Calculated properties

At the r²SCAN+U level, Sr3NiScO6 [C2/c, monoclinic] shows a rms displacement at 298 K (Sr, a) of 0.074 Å, a rms displacement at 298 K (Sr, b) of 0.073 Å, a rms displacement at 298 K (Sr, c) of 0.072 Å, a rms displacement at 298 K (Ni, a) of 0.056 Å, a rms displacement at 298 K (Ni, b) of 0.061 Å and a rms displacement at 298 K (Ni, c) of 0.062 Å.
According to HSE06 hybrid DFT, C2H5N4Cl [P21, monoclinic] has a calculated least direct gap of 5.21 eV and a calculated band gap with spin-orbit coupling of 5.17 eV.
At the r2SCAN meta-GGA level, Fr4Pa3O10 [I4/mmm, tetragonal] shows a resistivity times mean free path along worst axis of 99.3 ×10⁻¹⁶ Ω m².
According to r²SCAN+rVV10, Fdd2 PtF4(010) on Pnma SnSe(100) has a work of separation of 1.42 J/m², a shortest distance across of 1.94 Å and an interface dipole of 4.51 eV.